Calculations on cubic perovskite calcium titanium trioxide with r²SCANh yield a cell volume of 56.70 Å³, a number of formula units Z of 1 and a volume per atom of 11.34 Å³.

With r2SCAN meta-GGA, we obtain for Sr4Zr3(CN2)10 in Pc a conventional cell volume (74 atoms) of 1241 Å³.